Calculated properties

HSE06 + spin-orbit coupling run on orthorhombic ordered CdTe0.75Se0.25 in No. 25, electrons finished: peak relaxation-time-normalized power factor at 300 K = 1.2 ×10¹⁰ W/(m K² s), peak relaxation-time-normalized power factor at 600 K = 3.4 ×10¹⁰ W/(m K² s), peak relaxation-time-normalized power factor at 900 K = 6.1 ×10¹⁰ W/(m K² s)